Simulation summary

We ran MACE-MPA-0 (machine-learned potential) on NbTiN<sub>2</sub> (P3m1, No. 156) and found that its unit cell volume (Z = 1) is 49.69 Å³.
We ran r2SCAN meta-GGA on ScPd14Au (P4/mmm) and found that its unit cell volume (16 atoms) is 244.2 Å³.
When NaTaB<sub>2</sub>O<sub>6</sub> (R-3c, No. 167) is calculated with r2SCAN meta-GGA, the unit cell volume (hexagonal axes) is 669.0 Å³, the number of formula units Z is 6 and the volume per atom is 11.15 Å³.
We ran r2SCAN meta-GGA on AuCu<sub>2</sub>Pt<sub>5</sub> (Pbam, No. 55) and found that its unit cell volume is 235.2 Å³ and its number of atoms in the cell is 16.
When SnPt<sub>3</sub>Co<sub>4</sub> (P-4m2, No. 115) is calculated with r2SCAN meta-GGA, the unit cell volume (8 atoms) is 110.8 Å³ and the volume per atom is 13.85 Å³.
When Hf<sub>2</sub>HgMg<sub>3</sub>Li<sub>4</sub>O<sub>10</sub> (C2, No. 5) is calculated with r2SCAN meta-GGA, the unit cell volume is 414.8 Å³, the number of formula units Z is 2 and the volume per atom is 10.37 Å³.
When NbSiC<sub>2</sub> (P3m1, No. 156) is calculated with DFT (PBE), the unit cell volume (8 atoms) is 98.97 Å³.
We ran PET-OMat-S (machine-learned potential) on SnGa<sub>2</sub>ZnSr (Imm2, No. 44) and found that its unit cell volume (Z = 2) is 235.9 Å³.
When SnPb<sub>2</sub>MgS<sub>4</sub> (P2/m, No. 10) is calculated with r2SCAN meta-GGA, the unit cell volume is 191.0 Å³, the number of formula units Z is 1 and the volume per atom is 23.88 Å³.
When Tl3CuNb2Se12 (P21/c) is calculated with revTPSS, the unit cell volume (72 atoms) is 1931 Å³ and the volume per atom is 26.82 Å³.
When CdGa4As4Se (R3m) is calculated with DFT (PBEsol), the unit cell volume (hexagonal axes) is 709.6 Å³ and the number of atoms in the cell is 30.
When CuPt-ordered Ga2AsP (R3m) is calculated with r2SCAN meta-GGA, the unit cell volume (hexagonal axes) is 257.6 Å³ and the number of atoms in the cell is 12.
When NaH (R3m) is calculated with MS1, the unit cell volume (hexagonal axes, Z = 6) is 166.5 Å³.
We ran DFT (PBEsol) on AgInSe2 (Amm2) and found that its unit cell volume (Z = 8) is 880.8 Å³.
When InMgScY (F-43m, No. 216) is calculated with r2SCAN meta-GGA, the unit cell volume (16 atoms) is 391.4 Å³.
When GaPtMo (Cmmm, No. 65) is calculated with DFT (PBEsol), the unit cell volume is 179.9 Å³ and the number of formula units Z is 4.
When RhCuRb<sub>2</sub>F<sub>6</sub> (Fm-3m, No. 225) is calculated with PET-MAD-S 1.6+D3(BJ) (machine-learned potential), the unit cell volume (Z = 4) is 567.6 Å³ and the volume per atom is 14.19 Å³.
When B<sub>6</sub>N<sub>5</sub>P (P-62m, No. 189) is calculated with rev-vdW-DF2, the unit cell volume is 120.6 Å³ and the number of formula units Z is 1.
We ran r2SCAN meta-GGA on NbLuBa<sub>2</sub>O<sub>6</sub> (C2/m, No. 12) and found that its unit cell volume (Z = 2) is 294.8 Å³ and its volume per atom is 14.74 Å³.
When L21 InHfAu<sub>2</sub> is calculated with r2SCAN meta-GGA, the unit cell volume is 305.1 Å³, the number of formula units Z is 4 and the volume per atom is 19.07 Å³.
When RhEuSr<sub>2</sub>O<sub>6</sub> (P2<sub>1</sub>/c, No. 14) is calculated with r2SCAN meta-GGA, the unit cell volume (Z = 2) is 278.0 Å³.
We ran r2SCAN meta-GGA on half-Heusler RhHfSb and found that its unit cell volume (12 atoms) is 245.9 Å³.
When CaCO<sub>3</sub> (Pnma, No. 62) is calculated with PET-OMAD-S (machine-learned potential), the unit cell volume (20 atoms) is 246.0 Å³.
When PtAg<sub>9</sub> (Pmmm, No. 47) is calculated with r2SCAN meta-GGA, the unit cell volume (Z = 1) is 170.1 Å³.
When Hf3PdAl3Si2 (P-62m) is calculated with r2SCAN meta-GGA, the unit cell volume is 148.5 Å³ and the number of formula units Z is 1.
When ScTi<sub>2</sub>LaO<sub>6</sub> (Cm, No. 8) is calculated with DFT (PBEsol), the unit cell volume is 239.8 Å³ and the number of formula units Z is 2.
When Ba5Bi2O2 (C2/m) is calculated with r2SCAN meta-GGA, the unit cell volume (Z = 2) is 631.3 Å³.
We ran PBE+U on Sn<sub>6</sub>Ir<sub>4</sub>Gd (I-42m, No. 121) and found that its unit cell volume (22 atoms) is 484.9 Å³.
We ran LC-ωPBE on Tl2SBr3Cl3 (Fmm2) and found that its unit cell volume (36 atoms) is 1031 Å³.
We ran BEEF-vdW on Al<sub>2</sub>IrW<sub>3</sub>Ta<sub>2</sub> (P4mm, No. 99) and found that its unit cell volume is 129.5 Å³, its number of atoms in the cell is 8 and its volume per atom is 16.19 Å³.
When ZrHfN<sub>2</sub> (P4/mmm, No. 123) is calculated with PET-OMat-S (machine-learned potential), the unit cell volume is 142.7 Å³, the number of formula units Z is 3 and the volume per atom is 11.89 Å³.
When Al<sub>2</sub>GaRu<sub>3</sub> (Cmmm, No. 65) is calculated with r²SCAN+SOC, the unit cell volume is 160.0 Å³ and the number of formula units Z is 2.